{"formula": "Li2Ir", "sg": "P-3m1", "xc": "r2SCAN", "volume [Å³/atom]": 14.5}
{"formula": "ZrO2(11-1) [P21/c] deposited on CdSe(10-10) [P63mc]", "xc": "r²SCAN+rVV10 with HSE06 band edges", "valence offset (film less substrate) [eV]": -2.27, "conduction offset (film less substrate) [eV]": 1.47}